Simulation summary

Sr2SnO3Se (Ama2) was studied in r²SCAN+rVV10, where its cell volume V equals 568.0 Å³ and its number of atoms in the cell equals 28.
Within GGA-PBEsol, Na2La2Si3O10 (#139) is found to have a cell volume V of 363.3 Å³ and a number of atoms in the cell of 34.